crystal  space group  case  theory  remark  result
CsLiCu2Br4  I222  +1% uniaxial strain along [100], other dimensions held  DD-RSH-CAM  doubtful: the differences between the cells may be largely numerical noise or rounding  theoretical bandgap 5.89 eV
Hf2Mg2Pd  I4/mmm  -  DFT (PBEsol)  -  frequency of the lowest Γ-point optical mode (negative values denote imaginary frequencies) 68.71 1/cm
half-Heusler CoSbTi  -  electrons  HSE06 + SOC  -  S at carrier concentration 1e+18 cm⁻³ and T = 600 K -730 uV/K; S at carrier concentration 1e+19 cm⁻³ and T = 600 K -532 uV/K; S at carrier concentration 1e+20 cm⁻³ and T = 600 K -336 uV/K; S at carrier concentration 1e+21 cm⁻³ and T = 600 K -152 uV/K
B2MoTi2  P4/mbm  -  r2SCAN meta-GGA  -  Drude plasma energy ħΩ_p 5.06 eV; Fermi-surface rms average of v_F 4.92 ×10⁵ m/s; electrical resistivity times electron MFP 9.77 ×10⁻¹⁶ Ω m²; minimum plasma energy ħω_p 4.24 eV; highest plasma frequency ω_p in any direction 6.40 eV; resistivity × MFP along the best axis 6.40 ×10⁻¹⁶ Ω m²
Ga2MgRh2Sr  P-3m1  -  r2SCAN meta-GGA  -  spectral width of the hyperbolic regime 0.00 eV; mean imaginary part of the interband dielectric function from 800 to 2500 nm 34
C13H19NO4  P2_1  -  r²SCAN+rVV10  -  elastic stiffness constant C46 -3.4 GPa
amorphous Al62Hf38 oxide  -  -  r²SCAN with HSE06's shift  a learned potential made the glass  theoretical Tauc bandgap E_g 5.815 eV; index of refraction at 633 nm 1.864
CoGa2LaRu  I-4m2  -  r2SCAN meta-GGA  -  D(E_F) 0.32 per eV per atom
Mg2N4SiSn  I-4  (001)-plane biaxial strain: -4.5%, cell clamped out of plane  DSH  -  theoretical bandgap 4.75 eV
Au2Pd3Ta  Cmmm  -  r2SCAN meta-GGA  -  absorption cross section per unit volume of a small sphere in water from 400 to 700 nm 9.5 μm²/μm³; absorption cross section per unit volume of a small sphere in water from 700 to 1350 nm 3.0 μm²/μm³
Hf5Se4  I4/m  -  HISS  -  theoretical bandgap 0.00 eV
IrO6SrTe  P312  -  HSE06 hybrid DFT  -  theoretical bandgap 1.75 eV